Calculated properties

When LiLuC2O6 (space group R-3) is calculated with r2SCAN+D4, the conventional cell volume (hexagonal axes, 30 atoms) is 309.1 Å³.

When Ti4AgC2Sb (space group P-6m2) is calculated with r²SCAN, the conventional cell volume (8 atoms) is 116.3 Å³.

We ran r²SCAN on GaPOS3 (space group P1) and found that its conventional cell volume (Z = 1) is 126.6 Å³ and its volume per atom is 21.10 Å³.

We ran r²SCAN on monoclinic AlSiPN₄ (space group P2₁/m) and found that its conventional cell volume is 148.7 Å³, its number of atoms in the cell is 14 and its volume per atom is 10.62 Å³.

When rhombohedral MgCoNi₃O₈ (space group R3̄m) is calculated with GGA-PBEsol, the conventional cell volume (hexagonal axes) is 390.5 Å³ and the number of atoms in the cell is 39.

When clinopyroxene CaFeSi₂O₆ is calculated with r2SCAN+U, the conventional cell volume is 452.4 Å³ and the number of formula units Z is 4.

We ran HSE06+D3 on Pb7ZnTi12O32 (space group Cm) and found that its conventional cell volume is 1380 Å³, its number of atoms in the cell is 104 and its volume per atom is 13.27 Å³.

We ran r²SCAN on orthorhombic Fe₅B₂ (space group Cmmm) and found that its conventional cell volume (14 atoms) is 136.1 Å³.

We ran MACE-MPA-0 (machine-learned potential) on güggenite (MgCu₂O₃) and found that its conventional cell volume (Z = 2) is 124.6 Å³.

When cubic MgLaCuZn (space group F4̄3m) is calculated with PET-MAD-S 1.6 (machine-learned potential), the conventional cell volume is 336.8 Å³ and the number of formula units Z is 4.

When rhombohedral AgGaSeTe (space group R3m) is calculated with PBE+D3(BJ), the conventional cell volume (hexagonal axes) is 297.9 Å³, the number of atoms in the cell is 12 and the volume per atom is 24.83 Å³.

We ran r²SCAN on rhombohedral NaGeP (space group R3m) and found that its conventional cell volume (hexagonal axes, 9 atoms) is 194.8 Å³.

When hexagonal AgVS₂ (space group P6₃/mmc) is calculated with MACE-MPA-0 (machine-learned potential), the conventional cell volume is 139.6 Å³ and the number of formula units Z is 2.

We ran r2SCAN+D4 on LaIO4 (space group Pc) and found that its conventional cell volume (Z = 6) is 555.8 Å³.

We ran PET-OMat-S (machine-learned potential) on orthorhombic Ti₅In₃ (space group Cmmm) and found that its conventional cell volume is 300.4 Å³ and its number of atoms in the cell is 16.

When CsCl-type ruthenium monosilicide is calculated with GGA-PBE, the conventional cell volume is 25.32 Å³ and the number of atoms in the cell is 2.